First-principles data

Ti$_7$Mn$_8$Al (Pm$\bar{3}$m) by r2SCAN → energy of formation -0.16 eV per atom
Sr$_2$PtCu (R3m) by r²SCAN+rVV10 → energy of formation -0.47 eV per atom
Hg$_3$SnSeTe$_3$ (R3m) by optB88-vdW (remark: doubtful: it includes the strain energy of another functional's geometry) → energy of formation -0.12 eV per atom
Sr2CuAl (R3m) by PET-OMat-S (machine-learned potential) → energy of formation -0.14 eV per atom
Sc$_6$Bi$_3$SbTe$_2$ (C2) by MACE-MPA-0 (machine-learned potential) → energy of formation -0.89 eV per atom
SrH2CdO2Cl2 (P3m1) by r2SCAN → energy of formation -1.79 eV per atom
MgOsO$_4$ (Cmmm) by r²SCAN+rVV10 → energy of formation -1.78 eV per atom
AgSbSe (Pnma) by SOGGA → energy of formation -0.01 eV per atom
NbRuSb half-Heusler by r2SCAN → energy of formation -0.53 eV per atom
GaGeAsSe (P3m1) by r²SCAN+rVV10 → energy of formation -0.35 eV per atom
Ag3ScZrTe5 (P21/m) by r²SCAN+rVV10 → energy of formation -0.68 eV per atom
Ge2WO5 (P21/c) by r2SCAN → energy of formation -1.73 eV per atom
Au$_2$HgGeS$_4$ (Pmn2$_1$) by MACE-MPA-0+D3(BJ) (machine-learned potential) → energy of formation -0.15 eV per atom
ErVO4 (I41/amd) by vdW-DF3-opt2 → energy of formation -3.24 eV per atom
LaPt3Ge2 (C2/m) by r2SCAN → energy of formation -0.92 eV per atom
Tb4FeGa6Ge6 (Im-3m) by r2SCAN → energy of formation -0.49 eV per atom
alpha-strontium carbodiimide by r2SCAN → energy of formation -0.98 eV per atom [experimental value: SrCN2 (phase not stated): formation enthalpy -72.5 kcal/mol, or -0.786 eV/atom (298 K)]
K3I2Br (P-3m1) by r²SCAN+rVV10 → energy of formation -1.78 eV per atom
PdSiTe4 (Cmc21) by r²SCAN+rVV10 → energy of formation -0.13 eV per atom
Tl$_2$HfBr$_2$I$_4$ (C2/m) by PBEsol → energy of formation -1.09 eV per atom
B2 CoFe (Pm-3m) by MACE-MPA-0 (machine-learned potential) → energy of formation -0.06 eV per atom
ordered Rb$_2$Cd$_{0.5}$Zn$_{0.5}$Sn (C2/m) by PBEsol → energy of formation -0.17 eV per atom
La$_2$PdPtGa$_2$N$_2$ (P2$_1$/m) by PBEsol → energy of formation -1.04 eV per atom
Ag$_5$Sb$_4$ (I4/mmm) by r2SCAN → energy of formation 0.14 eV per atom
AsPS3 (Pc) by r²SCAN+D3(BJ)-ATM → energy of formation -0.25 eV per atom
Zr$_3$Pt$_5$ (P4/mmm) by r2SCAN → energy of formation -1.14 eV per atom
Rh$_3$Sn (Pm$\bar{3}$m) by WC → energy of formation -0.24 eV per atom
Ni(SO$_4$)$_2$ (R3) by r²SCAN+U → energy of formation -1.15 eV per atom
rock-salt KBr (Fm-3m) by r²SCAN+rVV10 → energy of formation -1.98 eV per atom [experimental value: formation enthalpy -392.17 kJ/mol (298 K)]
Mg$_8$Ir$_2$Ga (C2/m) by r2SCAN → energy of formation -0.27 eV per atom
Sc$_2$Ti$_2$O$_7$ (Fd$\bar{3}$m) by r2SCAN → energy of formation -3.48 eV per atom
Ag$_8$Al$_3$ (C2/m) by HSE06 (remark: doubtful: it includes the strain energy of another functional's geometry) → energy of formation -0.05 eV per atom